Computed values

B2 PdIn by GGA-PBEsol => phonon-limited electrical resistivity at room temperature in the lowest-resistivity direction 11.90 μΩ cm, resistivity anisotropy ρ_max/ρ_min 1.00, phonon-limited electrical resistivity at 77 K from the Ziman formula 2.65 μΩ cm, phonon-limited TCR at room temperature 0.34 % per K, Drude scattering time τ at room temperature 6.8 fs, plasma frequency (PBEsol) 7.80 eV
CaTc2P2 (space group I4/mmm, tetragonal) by GGA-PBEsol => phonon-limited electrical resistivity at room temperature in the lowest-resistivity direction 14.49 μΩ cm, resistivity anisotropy ρ_max/ρ_min 5.07, resistivity of a square wire of width 8 nm at room temperature 23.1 μΩ cm
LaSiH (space group Cmcm, orthorhombic) by GGA-PBEsol => phonon-limited electrical resistivity at room temperature in the lowest-resistivity direction 14.57 μΩ cm, resistivity anisotropy ρ_max/ρ_min 2.51, phonon-limited electrical resistivity at 77 K from the Ziman formula 2.63 μΩ cm, phonon-limited TCR at room temperature 0.43 % per K, Drude scattering time τ at room temperature 24.8 fs, plasma frequency (PBEsol) 2.96 eV
CaPd3In2 (space group P6mm, hexagonal) by r2SCAN meta-GGA => phonon-limited electrical resistivity at room temperature in the lowest-resistivity direction 3.65 μΩ cm, resistivity anisotropy ρ_max/ρ_min 7.57, phonon-limited resistivity at 77 K from the Ziman formula (r2SCAN) 1.72 μΩ cm, phonon-limited (1/ρ)(dρ/dT) at room temperature from r2SCAN 0.35 % per K, τ_Drude (300 K, r2SCAN) 23.3 fs, intraband plasma energy at the r2SCAN level 4.93 eV
Mg6PdCd2 (space group P-62m, hexagonal) by GGA-PBEsol => phonon-limited electrical resistivity at room temperature in the lowest-resistivity direction 7.43 μΩ cm, resistivity anisotropy ρ_max/ρ_min 1.36, phonon-limited electrical resistivity at 77 K from the Ziman formula 1.44 μΩ cm, phonon-limited TCR at room temperature 0.36 % per K, Drude scattering time τ at room temperature 16.4 fs, plasma frequency (PBEsol) 6.05 eV
SrPtP (space group P-6m2, hexagonal) by GGA-PBEsol => phonon-limited electrical resistivity at room temperature in the lowest-resistivity direction 19.31 μΩ cm, resistivity anisotropy ρ_max/ρ_min 12.88, phonon-limited electrical resistivity at 77 K from the Ziman formula 4.98 μΩ cm, phonon-limited TCR at room temperature 0.36 % per K, Drude scattering time τ at room temperature 6.9 fs, plasma frequency (PBEsol) 5.05 eV
Ni2ZrSb (space group P63/mmc) by GGA-PBEsol => phonon-limited electrical resistivity at room temperature in the lowest-resistivity direction 39.91 μΩ cm, resistivity anisotropy ρ_max/ρ_min 3.35, phonon-limited electrical resistivity at 77 K from the Ziman formula 8.54 μΩ cm, phonon-limited TCR at room temperature 0.36 % per K, Drude scattering time τ at room temperature 9.8 fs, plasma frequency (PBEsol) 3.10 eV
RaRu2P2 (space group I4/mmm, tetragonal) by GGA-PBEsol => phonon-limited electrical resistivity at room temperature in the lowest-resistivity direction 19.00 μΩ cm, resistivity anisotropy ρ_max/ρ_min 1.43, phonon-limited electrical resistivity at 77 K from the Ziman formula 2.89 μΩ cm, phonon-limited TCR at room temperature 0.39 % per K, Drude scattering time τ at room temperature 22.5 fs, plasma frequency (PBEsol) 3.21 eV
Rh2SbTe2 (space group P6_3/mmc, hexagonal) by r2SCAN meta-GGA => phonon-limited electrical resistivity at room temperature in the lowest-resistivity direction 27.99 μΩ cm, resistivity anisotropy ρ_max/ρ_min 2.47, phonon-limited resistivity at 77 K from the Ziman formula (r2SCAN) 6.93 μΩ cm, phonon-limited (1/ρ)(dρ/dT) at room temperature from r2SCAN 0.348 % per K, τ_Drude (300 K, r2SCAN) 7.9 fs, intraband plasma energy at the r2SCAN level 4.21 eV
CrB-type niobium monoboride by r2SCAN meta-GGA => phonon-limited electrical resistivity at room temperature in the lowest-resistivity direction 8.37 μΩ cm, resistivity anisotropy ρ_max/ρ_min 1.53, phonon-limited resistivity at 77 K from the Ziman formula (r2SCAN) 0.62 μΩ cm, phonon-limited (1/ρ)(dρ/dT) at room temperature from r2SCAN 0.455 % per K, τ_Drude (300 K, r2SCAN) 21.0 fs, intraband plasma energy at the r2SCAN level 4.90 eV
WGaAl4 (space group P6_322, hexagonal) by GGA-PBEsol => phonon-limited electrical resistivity at room temperature in the lowest-resistivity direction 7.99 μΩ cm, resistivity anisotropy ρ_max/ρ_min 2.29, phonon-limited electrical resistivity at 77 K from the Ziman formula 1.08 μΩ cm, phonon-limited TCR at room temperature 0.398 % per K, Drude scattering time τ at room temperature 32.9 fs, plasma frequency (PBEsol) 3.89 eV
NiCuZn (space group Imm2) by GGA-PBEsol => phonon-limited electrical resistivity at room temperature in the lowest-resistivity direction 3.25 μΩ cm, resistivity anisotropy ρ_max/ρ_min 1.79, phonon-limited electrical resistivity at 77 K from the Ziman formula 0.57 μΩ cm, phonon-limited TCR at room temperature 0.37 % per K, Drude scattering time τ at room temperature 29.5 fs, plasma frequency (PBEsol) 6.50 eV
NbW (space group Cmme, orthorhombic) by r2SCAN meta-GGA => phonon-limited electrical resistivity at room temperature in the lowest-resistivity direction 6.52 μΩ cm, resistivity anisotropy ρ_max/ρ_min 1.70, phonon-limited resistivity at 77 K from the Ziman formula (r2SCAN) 1.03 μΩ cm, phonon-limited (1/ρ)(dρ/dT) at room temperature from r2SCAN 0.37 % per K, τ_Drude (300 K, r2SCAN) 12.1 fs, intraband plasma energy at the r2SCAN level 7.09 eV
KBe2P2 (space group I4/mmm, tetragonal) by GGA-PBEsol => phonon-limited electrical resistivity at room temperature in the lowest-resistivity direction 21.46 μΩ cm, resistivity anisotropy ρ_max/ρ_min 311.30, phonon-limited electrical resistivity at 77 K from the Ziman formula 5.14 μΩ cm, phonon-limited TCR at room temperature 0.39 % per K, Drude scattering time τ at room temperature 7.1 fs, plasma frequency (PBEsol) 4.62 eV
Pd5InSe (space group P4/mmm) by GGA-PBEsol => phonon-limited electrical resistivity at room temperature in the lowest-resistivity direction 19.18 μΩ cm, resistivity anisotropy ρ_max/ρ_min 1.35, phonon-limited electrical resistivity at 77 K from the Ziman formula 4.24 μΩ cm, phonon-limited TCR at room temperature 0.35 % per K, Drude scattering time τ at room temperature 16.2 fs, plasma frequency (PBEsol) 3.61 eV
BaTlSn4 (space group P6/mmm, hexagonal) by r2SCAN meta-GGA => phonon-limited electrical resistivity at room temperature in the lowest-resistivity direction 26.33 μΩ cm, resistivity anisotropy ρ_max/ρ_min 2.70, phonon-limited resistivity at 77 K from the Ziman formula (r2SCAN) 7.65 μΩ cm, phonon-limited (1/ρ)(dρ/dT) at room temperature from r2SCAN 0.339 % per K, τ_Drude (300 K, r2SCAN) 4.7 fs, intraband plasma energy at the r2SCAN level 5.59 eV
ScCoGa5 (space group P4/mmm, tetragonal) by GGA-PBEsol => phonon-limited electrical resistivity at room temperature in the lowest-resistivity direction 11.76 μΩ cm, resistivity anisotropy ρ_max/ρ_min 1.83, phonon-limited electrical resistivity at 77 K from the Ziman formula 1.98 μΩ cm, phonon-limited TCR at room temperature 0.37 % per K, Drude scattering time τ at room temperature 15.5 fs, plasma frequency (PBEsol) 4.77 eV
Hf2CSe (space group P63/mmc) by GGA-PBEsol => phonon-limited electrical resistivity at room temperature in the lowest-resistivity direction 11.45 μΩ cm, resistivity anisotropy ρ_max/ρ_min 1.63, resistivity of a square wire of width 8 nm at room temperature 41.1 μΩ cm
Ca2MgAl3 (space group R-3m, rhombohedral) by GGA-PBEsol => phonon-limited electrical resistivity at room temperature in the lowest-resistivity direction 11.17 μΩ cm, resistivity anisotropy ρ_max/ρ_min 1.55, phonon-limited electrical resistivity at 77 K from the Ziman formula 1.51 μΩ cm, phonon-limited TCR at room temperature 0.377 % per K, Drude scattering time τ at room temperature 11.8 fs, plasma frequency (PBEsol) 5.73 eV
Y2PBr2 (space group P-3m1, trigonal) by r2SCAN meta-GGA => phonon-limited electrical resistivity at room temperature in the lowest-resistivity direction 21.63 μΩ cm, resistivity anisotropy ρ_max/ρ_min 89.98, phonon-limited resistivity at 77 K from the Ziman formula (r2SCAN) 4.96 μΩ cm, phonon-limited (1/ρ)(dρ/dT) at room temperature from r2SCAN 0.367 % per K, τ_Drude (300 K, r2SCAN) 14.0 fs, intraband plasma energy at the r2SCAN level 3.29 eV
Cs3Ga8Sn (space group I-4m2) by GGA-PBEsol => phonon-limited electrical resistivity at room temperature in the lowest-resistivity direction 126.22 μΩ cm, resistivity anisotropy ρ_max/ρ_min 1.15, phonon-limited electrical resistivity at 77 K from the Ziman formula 28.60 μΩ cm, phonon-limited TCR at room temperature 0.343 % per K, Drude scattering time τ at room temperature 4.8 fs, plasma frequency (PBEsol) 2.77 eV
L12 YIn3 by GGA-PBEsol => phonon-limited electrical resistivity at room temperature in the lowest-resistivity direction 12.78 μΩ cm, resistivity anisotropy ρ_max/ρ_min 1.00, resistivity of a square wire of width 8 nm at room temperature 27.9 μΩ cm
Sc3CS2 (space group R-3m) by GGA-PBEsol => phonon-limited electrical resistivity at room temperature in the lowest-resistivity direction 20.46 μΩ cm, resistivity anisotropy ρ_max/ρ_min 3.03, phonon-limited electrical resistivity at 77 K from the Ziman formula 2.17 μΩ cm, phonon-limited TCR at room temperature 0.418 % per K, Drude scattering time τ at room temperature 14.7 fs, plasma frequency (PBEsol) 3.56 eV
Sr2Hg2I (space group P6_3/mmc, hexagonal) by GGA-PBEsol => phonon-limited electrical resistivity at room temperature in the lowest-resistivity direction 36.47 μΩ cm, resistivity anisotropy ρ_max/ρ_min 38.38, phonon-limited electrical resistivity at 77 K from the Ziman formula 12.72 μΩ cm, phonon-limited TCR at room temperature 0.338 % per K, Drude scattering time τ at room temperature 8.8 fs, plasma frequency (PBEsol) 3.20 eV